Simulation summary

PET-MAD-S 1.6 (machine-learned potential) predicts that ZrTi2C3 [P-3m1] has a formation energy of -1.00 eV per atom.

DFT-PBEsol predicts that TaVW2 [P4/mmm] has a formation energy of -0.04 eV per atom.

DFT-r2SCAN gives beta′-molybdenum trioxide [P21/c] a formation energy of -2.07 eV per atom. In the lab, MoO3 (MoO3 type, Pnma) shows a formation enthalpy of -745.6 kJ/mol (298 K).

DFT-PBEsol gives SrTl3 [Pm-3m] a formation energy of -0.29 eV per atom.

DFT-r2SCAN gives Ta2ZnAl3 [R-3m] a formation energy of -0.32 eV per atom.

DFT-r2SCAN predicts that LaYNb2O8 [C2] has a formation energy of -3.43 eV per atom.

DFT-r2SCAN predicts that SrMn2Sb2 [P-3m1] has a formation energy of -0.68 eV per atom.

DFT-r2SCAN predicts that YbIrH3 [Pm-3m] has a formation energy of -0.57 eV per atom.

DFT-r2SCAN gives Li2Ni2TiO5 [C2/m] a formation energy of -2.17 eV per atom.

DFT-r2SCAN predicts that Sc5Ga3O12 [Ia-3d] has a formation energy of -3.11 eV per atom.

DFT-r2SCAN gives RuBe3 [Fm-3m] a formation energy of -0.22 eV per atom.

PET-MAD-S 1.6 (machine-learned potential) gives ordered Hf0.6Zr0.4N [C2/m] a formation energy of -1.95 eV per atom.